DFT-PBEsol run on tetragonal Lu2Hf2O5Se2 (I4/mmm), on the lattice of La2Hf2O5Se2 finished: lowest optical phonon at the zone centre (negative if imaginary) = 40.18 cm⁻¹, mean electronic relative permittivity = 5.841, long-wavelength refractive index (mean over directions) = 2.417, birefringence (extraordinary less ordinary index) = -0.104